Pd9Ga2Te (P4/mmm) was studied in r2SCAN meta-GGA, where its volume-specific absorption cross-section σ$_{abs}$/V of a small sphere in H₂O (400–700 nm) equals 12 μm²/μm³ and its volume-specific absorption cross-section σ$_{abs}$/V of a small sphere in H₂O (700–1350 nm) equals 3.1 μm²/μm³.
LiAgNiF$_4$ (Imma) was studied in r2SCAN+U, where its electron effective mass for density of states calculations equals 0.62 mₑ, its effective density of states for electrons at T = 300 K equals 1.2e+19 cm^-3, its energy separation to the next conduction band of the same spin equals 1.13 eV, its valence-band hole effective mass equals 21 mₑ, its DOS effective mass m*$_{DOS}$ (holes) equals 21 mₑ and its valence-band effective DOS at 300 K equals 2.4e+21 cm^-3.
Within r2SCAN meta-GGA, Ba$_6$PdAg (P$\bar{3}$1c) is found to have a net magnetization of 0.010 T and a spin polarization of the density of states at the Fermi level of -5 %.
Holes in Er2O2Se (P-3m1) was studied in HSE06 hybrid DFT, where its S at carrier concentration 1e+18 cm⁻³ and T = 900 K equals 696 μV/K, its S at carrier concentration 1e+19 cm⁻³ and T = 900 K equals 498 μV/K, its S at carrier concentration 1e+20 cm⁻³ and T = 900 K equals 300 μV/K and its S at carrier concentration 1e+21 cm⁻³ and T = 900 K equals 114 μV/K.
Lu$_3$ScS$_8$ (P1) was studied in vdW-DF2, where its average electron effective mass equals 0.60 mₑ.
RuAuSb6 (C2/m) was studied in r2SCAN+rVV10, where its Fermi-level density of states g(E$_F$) in the presence of SOC equals 0.45 per eV per atom.
vacancy-ordered double perovskite Rb$_2$SeBr$_6$ (-2.4% uniaxial strain along [111]) was studied in DFT (PBEsol), where its volume equals 31.5 Å3/atom.
VCrNiIr (Pmmm) was studied in r2SCAN meta-GGA, where its magnitude of the Cr quadrupole coupling constant equals 4.77 MHz, its highest-frequency Cr NQR line equals 2.55 MHz, its Ni-site V$_{zz}$ equals -0.73 ×10²¹ V/m², its Ni quadrupolar asymmetry parameter η$_Q$ equals 0.87, its magnitude of the Ni quadrupole coupling constant equals 2.87 MHz and its highest-frequency Ni NQR line equals 1.61 MHz.
Within r2SCAN with spin–orbit coupling, SiAsS$_3$ (C2/m) is found to have a n$_i$ at 900 K of 2.6e+15 cm^-3.
LaFe$_3$(BO$_3$)$_4$ (lanthanum ferroborate) (R32) (at 300 K) was studied in r2SCAN+U, where its lattice component of thermal conductivity (κ$_l$) equals 4.2 W m⁻¹ K⁻¹, its k$_L$ (no isotope scattering) equals 4.2 W m⁻¹ K⁻¹, its lattice contribution to the thermal conductivity with 100 nm grains equals 3.6 W m⁻¹ K⁻¹, its thermal diffusivity due to phonons equals 1.6 mm²/s, its C$_V$ per unit volume equals 2.57 MJ/(m³ K) and its anharmonic linewidth/frequency (heat-capacity-weighted, %) equals 2.0.
Within r2SCAN meta-GGA, Hf$_2$ZnGe$_2$ (C2/m) is found to have a 5d orbital population per Hf atom (occupied states) of 3.3, a DOS-weighted average of E − E$_F$ over occupied Hf 5d states of -2.76 eV, a 3d orbital population per Zn atom (occupied states) of 9.9, a DOS-weighted average of E − E$_F$ over occupied Zn 3d states of -8.39 eV, a 4s orbital population per Ge atom (occupied states) of 1.3 and a DOS-weighted average of E − E$_F$ over occupied Ge 4s states of -9.90 eV.
Within r2SCAN+rVV10, LaY$_2$Se$_3$ (P$\bar{3}$m1) is found to have a shear modulus μ of 36.3 GPa, an E of 95.0 GPa, a Poisson's ratio of 0.31, a mass per unit volume of 6.12 g/cm^3, an inverse volume compressibility of 82.6 GPa and a universal anisotropy of 4.2.
The (0001) surface of Ti2VMo2 (R-3m) (18.0 Å film) was studied in GAM (remark: doubtful: it includes the strain energy of another functional's geometry), where its surface energy σ equals 2.96 J m⁻².
Within r2SCAN+DMFT at 600 K, paramagnetic, La$_2$NiN$_2$ (I4/mmm) (double counting: following, bands: r2scan, kelvin: 600) is found to have a DMFT spectral gap in the paramagnetic state of 0.0 eV, a ratio of the DMFT effective mass to the band mass of 1.10, a Sommerfeld parameter γ per f.u. in dynamical mean-field theory (DMFT) of 0.9 mJ/(mol K²), a DMFT long-time local moment along one axis in the paramagnetic state, maximum over sites of 0.00 μB and a largest equal-time local moment along one axis in DMFT of 0.85 μB.
Si on N's site in rock-salt YN (Fm-3m) was studied in r2SCAN with HSE06 band edges (remark: further charges may be stable), where its no. of unpaired electrons for defect charge +1 equals 2, its no. of unpaired electrons for defect charge 0 equals 1 and its no. of unpaired electrons for defect charge -1 equals 0.00.
Within r2SCAN+rVV10, C3H3F3LiNO3S (#14) is found to have an E$_{hull}$ of 292 meV per atom, a cohesion energy of 4.46 eV atom⁻¹ and a mass per unit volume of 1.87 g/cm^3.